DFT-LDA predicts that CrN in P6₃/mmc has a unit cell volume of 61.23 Å³ and a number of formula units Z of 4.

MACE-MPA-0 (machine-learned potential) gives V₂TiMoSi₄ in Pm a cell volume V of 109.0 Å³, a number of atoms in the cell of 8 and a volume per atom of 13.62 Å³.

WC predicts that ScWF₆ in Fm3̄m has a volume of the conventional unit cell of 525.6 Å³ and a number of atoms in the cell of 32.

r²SCAN gives Ba6SrCa2 in P-6m2 a unit cell volume (Z = 1) of 545.7 Å³.

r²SCAN gives ZrHf₂N in P4/nmm a unit cell volume (8 atoms) of 139.3 Å³ and a volume per atom of 17.41 Å³.

r²SCAN predicts that Ti₂N in Pnma has a unit cell volume (12 atoms) of 147.7 Å³.

vdW-DF2 predicts that Zn₆NAsBi₂ in Fm3̄m has a cell volume V of 901.0 Å³, a number of atoms in the cell of 40 and a volume per atom of 22.52 Å³.

HSE gives Mn₂NiSn in P4/mmm a unit cell volume of 67.51 Å³ and a number of formula units Z of 1.

r²SCAN predicts that CsKNb₂O₆ in Amm2 has a cell volume V (20 atoms) of 284.8 Å³.

PET-OMAD-S (machine-learned potential) predicts that ordered Sn₀.₂₅Si₀.₂₅Ge₀.₅ in R3m has a conventional cell volume (hexagonal axes, 12 atoms) of 296.6 Å³ and a volume per atom of 24.72 Å³.

r2SCAN+D3(BJ) predicts that MgCdB₄H₁₆ in Cmm2 has a cell volume of 382.6 Å³ and a number of atoms in the cell of 44.

GGA-PBEsol gives In₆PAs₅ in P3m1 a cell volume of 332.7 Å³ and a number of formula units Z of 1.

GGA-PBEsol predicts that In6GaN7 in R3m has a unit cell volume (hexagonal axes) of 627.0 Å³ and a number of formula units Z of 3.

r2SCAN+rVV10 gives BaCu2O4 in P4/mnc a volume of the conventional unit cell of 216.6 Å³, a number of formula units Z of 2 and a volume per atom of 15.47 Å³.

r²SCAN predicts that NaAg₃HfTe₄ in P4̄3m has a volume of the conventional unit cell of 294.2 Å³, a number of formula units Z of 1 and a volume per atom of 32.69 Å³.

HSE06+D3(BJ) gives gray As a unit cell volume (hexagonal axes) of 120.9 Å³, a number of atoms in the cell of 6 and a volume per atom of 20.14 Å³.

GFN1-xTB (tight binding) gives Al₆P₂As₃Sb in P4̄m2 a unit cell volume of 264.7 Å³ and a number of atoms in the cell of 12.

GGA-PBEsol gives In₄AlGaAs₆ in Cm a unit cell volume (24 atoms) of 629.4 Å³.

GGA-PBEsol gives Mg4CdHgZn2Se8 in Pm a volume of the unit cell of 412.7 Å³ and a number of formula units Z of 1.

MACE-MPA-0 (machine-learned potential) gives Ag₂Zn in I4/mmm a volume of the conventional unit cell (6 atoms) of 100.7 Å³ and a volume per atom of 16.78 Å³.

r²SCAN gives Li₂BaBi₂ in I4/mmm a unit cell volume (Z = 4) of 568.2 Å³.

r²SCAN predicts that HfTiN₂ in P6₃/mmc has a unit cell volume of 170.6 Å³ and a number of formula units Z of 4.

optB86b-vdW predicts that Bi₄Po₂S in R3̄m has a cell volume V (hexagonal axes, Z = 3) of 703.7 Å³.

r2SCAN+U+rVV10 gives RbMoH₂Cl₈ in P1̄ a unit cell volume (12 atoms) of 306.7 Å³.

GGA-PBE predicts that half-Heusler TiNiSi has a volume of the unit cell (12 atoms) of 173.5 Å³.

CHGNet 0.3.0 (machine-learned potential) gives WMoO5 in I4mm a unit cell volume (Z = 2) of 258.5 Å³.

r²SCAN predicts that monoclinic CoSb₂ in P2₁/c has a volume of the conventional unit cell (Z = 4) of 240.8 Å³ and a volume per atom of 20.07 Å³.

PET-OMat-S+D3(BJ) (machine-learned potential) gives Bi₂S₃ in R3̄m a volume of the unit cell (hexagonal axes, Z = 3) of 383.2 Å³.

HSE06+D3(BJ) gives InGaBi₂S₂ in Cm a unit-cell volume (12 atoms) of 317.1 Å³.

r²SCAN predicts that TiRh in Cmcm has a conventional cell volume (Z = 8) of 241.2 Å³.

optPBE-vdW predicts that AgBi3S6 in P-1 has a volume of the conventional unit cell (10 atoms) of 254.8 Å³.

OFR2 gives HfSi7 in Fm-3m a unit cell volume of 474.6 Å³ and a number of atoms in the cell of 32.